Calculated properties

DFT-r2SCAN gives LuScV2Ge2 (lutetium scandium vanadium germanide) (space group I4mm) a shear modulus of 64 GPa and a Young's modulus of 156 GPa.
DFT-r2SCAN predicts that Ca2SeF2 (space group I4/mmm) has an electrons per atom (filled shells, Se 4p) of 5.4, a band centre from the valence band top (filled shells, Se 4p) of -1.56 eV, an electrons per atom (filled shells, F 2p) of 5.8 and a band centre from the valence band top (filled shells, F 2p) of -5.82 eV.
DFT (LDA) predicts that NbS2Se2Ta (space group P3m1) has a density of states within about 0.2 eV of the Fermi level of 0.863 states/eV per atom.
r²SCAN+U predicts that MgMnSi2O6 (space group C2/c) (at 600 K) has a frequency below which heat is carried (50%) of 94 cm-1 and a frequency below which heat is carried (90%) of 500 cm-1.
r²SCAN+rVV10 gives C17H11CoN3O4 (space group Pc) a hole mass (at 19° from the normal to the bc plane) of 35 m_e.
DFT-HSE06 predicts that AlGa2N2P (space group Imm2) ((001) plane strained biaxially by +2.4%, remaining dimensions unchanged) has a calculated band gap of 1.05 eV.
DFT-r2SCAN predicts that Pt2Te3 (platinum telluride) (space group R-3m) has a root-mean-square Fermi velocity of 6.91 10⁵ m/s, a plasma frequency along a of 4.15 eV, a plasma frequency along b of 4.15 eV, a plasma frequency along c of 2.44 eV and a mean plasma frequency within the layers in r2SCAN of 4.15 eV.
HSE06 with spin–orbit coupling predicts that MgS/Zn0.5Cd0.5S on GaAs(001) has an electron barrier from the first layer into the second of -1.023 eV, a hole barrier from the first layer into the second of -0.946 eV, a calculated first layer's gap of 4.534 eV and a calculated second layer's gap of 2.565 eV.